DFT results

With r²SCAN, we obtain for spinel magnesium orthogermanate (biaxially strained by +1.5% in the (001) plane) a conduction-band effective mass of 0.34 m0.
Calculations on cubic K4H3I [Pm-3m] with DFT-LDA yield a conduction-band effective mass of 0.52 m0.